First-principles data

Within PBEsol, the zirconium titanium tantalum nitride ZrTi2Ta2N5 (space group R3m, No. 160) is found to have a volume of the unit cell (hexagonal axes, Z = 3) of 308.6 Å³ and a volume per atom of 10.29 Å³.
Within r²SCAN+rVV10, CuHg2BS4 (space group I-4, No. 82) is found to have a volume of the unit cell of 303.2 Å³ and a number of formula units Z of 2.